Within HSE06, Cs2SnBrCl3I2 in Fmm2 is found to have an a-axis lattice constant of 10.84 Å, a b lattice parameter of 11.39 Å, a cell parameter along the c axis of 11.51 Å, a ρ_calc of 3.858 g/cm3, an average distance from each atom to its closest neighbor of 2.892 Å and an avg. distance from Cs to its 12 NNs of 3.987 Å.

Within PBE0, graphite (C) in P6_3/mmc (remark: it relaxed far from the starting structure) is found to have an a-axis lattice constant of 2.449 Å and a cell parameter along the c axis of 8.318 Å. When it is measured, a = 2.46, c = 6.7 Å (hexagonal).